IrF5 (space group C2/c) was studied in r2SCAN+rVV10, where its elastic constant (C44) equals 11.8 GPa, its elastic constant (C55) equals 25.8 GPa, its elastic constant (C66) equals 13.0 GPa, its elastic constant (C15) equals -8.2 GPa, its elastic constant (C25) equals -0.5 GPa and its elastic constant (C35) equals -27.8 GPa.

monoclinic Li5Fe7O12 (space group C2) was studied in r2SCAN+U, where its volume equals 9.2 Å³/atom.

Within DFT (PBEsol), β-lead dioxide (-1.5% uniaxial strain parallel to [100]) is found to have a lowest optical phonon at the zone centre (negative if imaginary) of -27.00 cm⁻¹.

monoclinic HgSbP (space group Cm) was studied in rVV10 (remark: doubtful: it relaxed to a cell whose proportions differ from the given one's by over 8%), where its volume equals 29.3 Å³/atom.

rhombohedral W4Al (space group R-3m) was studied in r2SCAN meta-GGA, where its volume equals 15.7 Å³/atom.

H in an interstitial position in monoclinic strontium thiocyanate (space group C2/c) was studied in r2SCAN with HSE06 band edges, where its transition level above valence band (+1/0) equals 2.30 eV, its transition level below conduction band (+1/0) equals 2.71 eV, its transition level above valence band (0/-1) equals 2.58 eV and its transition level below conduction band (0/-1) equals 2.43 eV.

hexagonal Ba5Pu3O12 (space group P-62m) was studied in r2SCAN meta-GGA, where its nearest neighbours (Pu–O) equals 2.06 Å and its nearest neighbours (Ba–O) equals 2.66 Å.

La2MgIr2 (space group P4/mbm) was studied in r2SCAN meta-GGA, where its absorption of a small sphere in water (400 to 700 nm) equals 12 μm²/μm³ and its absorption of a small sphere in water (700 to 1350 nm) equals 3.7 μm²/μm³.

Within r2SCAN meta-GGA, orthorhombic Zn2TaN3 (space group Cmc2_1) is found to have a hole mass (harmonic mean over directions) of 1.446 m_e.

monoclinic MnGa2Br8 (space group C2/m) was studied in r2SCAN+U+rVV10, where its elastic constant (C46) equals -1.5 GPa.

Within r2SCAN+rVV10, monoclinic Rb3SmTb2S6 (space group C2/m) is found to have a nearest neighbours (Tb–S) of 2.78 Å, a nearest neighbours (Sm–S) of 2.81 Å and a nearest neighbours (Rb–S) of 3.29 Å.

Within WC, D022 NbPd3 (under biaxial strain of -1.5% in the (110) plane, other dimensions fixed) is found to have a density of states within about 0.2 eV of the Fermi level of 0.465 states/eV per atom and a mean Fermi velocity of 4.600 10⁵ m/s.

Within r2SCAN meta-GGA, cubic TaNi4Ag (space group F-43m) is found to have a mean Bader charge (Ta) of 1.45 e, a mean Bader charge (Ni) of -0.30 e and a mean Bader charge (Ag) of -0.24 e.

Free carriers (electrons) in monoclinic bismuth orthoborate (space group P2_1/c) was studied in r2SCAN + spin-orbit coupling, where its Seebeck coefficient at 900 K (doping 1e+18 per cm³) equals -818 μV/K, its Seebeck coefficient at 900 K (doping 1e+19 per cm³) equals -620 μV/K, its Seebeck coefficient at 900 K (doping 1e+20 per cm³) equals -421 μV/K and its Seebeck coefficient at 900 K (doping 1e+21 per cm³) equals -221 μV/K.

Within r2SCAN meta-GGA, monoclinic RuZn13 (space group C2/m) is found to have a calculated band gap of 0.00 eV.

monoclinic Au2SiTe3 (space group Cc) was studied in r2SCAN+rVV10, where its electrons per atom (filled shells, Au 5d) equals 9.7, its band centre from the valence band top (filled shells, Au 5d) equals -3.71 eV, its electrons per atom (filled shells, Si 3p) equals 2.5, its electrons per atom (filled shells, Te 5s) equals 1.8, its band centre from the valence band top (filled shells, Te 5s) equals -11.39 eV and its electrons per atom (filled shells, Te 5p) equals 4.3.